Simulation summary

According to r²SCAN, the (101) surface of AgZn2AlSe4 [I-42m] (ending in half a plane of Ag over Se) has a shift of the outer Ag atoms toward the vacuum, relative to the slab midplane of -0.86 Å.
According to r²SCAN+rVV10 with HSE06 band edges, F on S's site in BaSnS3 [Pnma] (site 4c at 0.21 0.25 0.79, in the growth that favours it most) has a formation energy at the VBM for charge state +1 of -0.14 eV and a formation energy at the VBM for charge state -1 of 2.95 eV.
According to r²SCAN, N in an interstitial position (N_i) in delta-SrSiO3 has a volume change on inserting one N atom of 15.3 Å3 and a change in total cell magnetisation on addition of one nitrogen atom of 1 Bohr magnetons.
At the r²SCAN level, RaAl2As2O7 [R32] shows a mean Bader charge on radium atoms of 1.74 e, a mean Bader charge on aluminum atoms of 2.57 e, a mean Bader charge on arsenic atoms of 1.77 e and a mean Bader charge on oxygen atoms of -1.49 e.
At the HSE level, C14H12MnN6O6 [P21/c] shows a theoretical VBM–CBM gap of 3.0 eV.
At the r²SCAN level, Hf4InSiC2 [P-6m2] shows an electric field gradient (EFG) V_zz at indium nuclei of -24.9 ×10²¹ V/m², a quadrupole asymmetry parameter for indium of 0.00, an In quadrupolar coupling constant C_Q (absolute value) of 465 MHz, a maximum indium nuclear quadrupole resonance (NQR) frequency of 77.5 MHz, an electric field gradient (EFG) V_zz at silicon nuclei of -8.31 ×10²¹ V/m² and a quadrupole asymmetry parameter for silicon of 0.00.
At the r²SCAN + spin-orbit coupling level, Ag2HgGeTe2Se2 [Fmm2] (remark: The undoped crystal's own electrons and holes change the coefficient by 10 μV/K or more up to 10¹⁹ per cm³ at 300 K, up to 10²⁰ at 600 K and up to 10²⁰ at 900 K, and the second set's often at heavier doping and lower temperature too. Those values, of which some even have their sign reversed, hang on the overlap, and on giving electrons and holes the same relaxation time. r2SCAN can close a real gap. HSE06 gives these bands a gap of 0.20 eV) shows an intrinsic σ/τ along c at 300 K of 0.52 ×10¹⁸ per Ω m s, an intrinsic σ/τ along c at 600 K of 2.0 ×10¹⁸ per Ω m s and an intrinsic σ/τ along c at 900 K of 4.1 ×10¹⁸ per Ω m s.
At the r²SCAN+rVV10 level, RbDyS2 [R-3m] shows a lattice vibrational free energy at 50 K of 29 meV atom⁻¹, a lattice vibrational free energy at 100 K of 24 meV atom⁻¹, a lattice vibrational free energy at 200 K of 3 meV atom⁻¹, a lattice vibrational free energy at 298 K of -29 meV atom⁻¹, a lattice vibrational free energy at 600 K of -169 meV atom⁻¹ and a lattice vibrational free energy at 1000 K of -416 meV atom⁻¹.
At the HSE level, Bi2InNbO7 [Pmna] shows a total magnetic moment per atom of 0.0 μB per atom.
According to HSE06 + spin-orbit coupling, MgHgSi2As4 [I-4] has an intrinsic a-axis conductivity normalised by the relaxation time τ at 900 K of 0.00072 ×10¹⁸ per Ω m s and an intrinsic σ/τ along c at 900 K of 0.00039 ×10¹⁸ per Ω m s.
At the r²SCAN level, Y3BiO3 [C2/m] shows a Pugh's ratio B/G of 2.18, a speed of longitudinal sound waves of 5.03 km/s, a shear-wave speed c_s of 2.68 km/s, an average acoustic velocity of 2.99 km/s, a T_Debye of 335 K and a κ_min of 0.82 W/m-K.
At the GGA-PBEsol level, a neutral Hg vacancy (site 1 of 3) in CdHgSTe [P3m1] (36-atom cell) (remark: doubtful) shows a net spin magnetic moment per cell of 0.483 Bohr magnetons and a largest atomic spin magnetic moment of 0.034 Bohr magnetons.
At the r²SCAN+rVV10 level, Cs2BeBr4 [Pnma] shows a distance to the convex hull of 0.0 meV atom⁻¹, an atomisation energy per atom of 3.38 eV atom⁻¹ and a ρ_calc of 4.09 g/cm³.
At the r²SCAN with HSE06 band edges level, F on O's site in SrTeO4 [Pbcn] (site 8d at 0.21 0.33 0.13, in the growth that favours it most) shows a defect formation energy E^f for a mid-gap Fermi level of 0.42 eV.
According to r²SCAN, Ca2Pt7ZnP3 [I-4m2] has a d_NN(Pt–P) of 2.28 Å, a smallest platinum–platinum separation d_min of 2.80 Å, a d_NN(Pt–Zn) of 2.80 Å and a d_NN(Ca–P) of 3.04 Å.
According to r²SCAN+rVV10, Tl4La3YS8 [R-3m] has a mean Bader charge on thallium atoms of 0.60 e, a mean Bader charge on lanthanum atoms of 1.90 e, a mean Bader charge on yttrium atoms of 2.03 e and a mean Bader charge on sulfur atoms of -1.27 e.
At the PET-OMAD-S (machine-learned potential) level, Ga2BP3 [Cmc21] (-1.5% uniaxial strain along [010]) shows a strain energy per atom of 1.918 meV atom⁻¹ and a uniaxial stress (+ tensile, − compressive) of -2.482 GPa.
At the r²SCAN+rVV10 level, FrIrCl6 [R-3m] shows an Ir atomic magnetic moment μ(Ir) of 0.90 Bohr magnetons and a Cl atomic magnetic moment μ(Cl) of 0.11 Bohr magnetons.
According to GFN1-xTB (tight binding), Pb4SSe2Te [P4/mmm] (-0.5% biaxial strain in the (001) plane) (remark: without LO-TO splitting) has a highest-frequency Γ mode without LO–TO splitting of 241 cm⁻¹.
According to r²SCAN+rVV10 with HSE06 band edges, P42/mnm GeO2(100) on P2/c LuTaO4(010) has a valence band step from LuTaO4 to GeO2 of -0.63 eV and a conduction band step from LuTaO4 to GeO2 of -2.59 eV.
According to r²SCAN+rVV10, Sr6N2Te3 [I4/mmm] has a m_e* (DOS) of 1.1 mₑ, an effective DOS N_c (T = 300 K) of 2.8e+19 per cm³, a spacing of the two lowest CBs of 0.05 eV, a m_h* of 1.2 mₑ, a hole density-of-states effective mass of 4.3 mₑ and an effective DOS N_v (T = 300 K) of 2.2e+20 per cm³.
According to PET-OMat-S (machine-learned potential), FeSnAl [I4mm] has a second-order elastic constant C44 of 63.65 GPa, a Poisson's ratio (Voigt–Reuss–Hill average) of 0.314, a longitudinal sound speed in the polycrystalline material of 4.740 km/s, a transverse wave speed c_T in a polycrystalline solid of 2.467 km/s and an elastic-constant Debye temperature T_D of 326.0 K.
At the r²SCAN level, CaLa2Rh4As3 [P-4m2] (remark: metallic, and in good metals electrons carry most of the heat) shows a Pugh's ratio B/G of 2.79, a speed of longitudinal sound waves of 4.43 km/s, a shear-wave speed c_s of 2.18 km/s, an average acoustic velocity of 2.45 km/s, a T_Debye of 270 K and a κ_min of 0.67 W/m-K.
At the r²SCAN with HSE06 band edges level, La on Ba's site in hexagonal BaTiO3 [P63/mmc] (site 2b at 0 0 0.25) (remark: further charges may be stable; The perfect crystal gains by a distortion that a defect or a carrier set off in another calculation, so it is probably unstable at 0 K, and these numbers are for the undistorted form) shows a (+/0) level's depth below the conduction band minimum of 0.00 eV.
At the r²SCAN+rVV10 level, Na2ZrTe3 [C2/m] shows a total magnetic moment per atom of 0.0 μB per atom.
At the HSE06 + spin-orbit coupling level, half-Heusler YPdBi shows a Seebeck coefficient at zero doping and T = 300 K of 50 uV/K, a Seebeck coefficient at zero doping and T = 600 K of 0 uV/K and a Seebeck coefficient at zero doping and T = 900 K of -17 uV/K.
At the r²SCAN level, Al at infinite dilution in Ca2RuO4 [P21/c] (remark: it replaces Ru; with a chemical potential of -0.4 eV for the replaced atom) shows an enthalpy of solution from the pure element of -5.98 eV.
According to r²SCAN, Ca3Al3N5 [P-1] has a mean Bader charge on calcium atoms of 1.47 e, a mean Bader charge on aluminum atoms of 2.46 e and a mean Bader charge on nitrogen atoms of -2.36 e.
At the HSE level, TlFeMo2O8 [P-3m1] (remark: the magnetic order is undecided) shows a max. atomic moment of 4.09 Bohr magnetons, a magnetisation μ_0M of 0.00 T and an energy advantage of parallel spin alignment over the best alternative arrangement of 0.0 meV per magnetic atom.
At the r²SCAN+rVV10 level, C20H22Ag2F12O4S4 [P-1] shows a bulk modulus K of 13 GPa.
At the r²SCAN+rVV10 level, C10H8CdN6S2 [Cmce] shows a c-axis hole effective mass of 2.0 mₑ, an effective mass of holes in the b direction of 7.9 mₑ and an effective hole mass parallel to a of 37 mₑ.
According to r²SCAN, CaYCuSi3 [Fmmm] (remark: metallic, and in good metals electrons carry most of the heat) has a Pugh's ratio B/G of 1.32, a speed of longitudinal sound waves of 6.72 km/s, a shear-wave speed c_s of 4.12 km/s, an average acoustic velocity of 4.55 km/s, a T_Debye of 505 K and a κ_min of 1.2 W/m-K.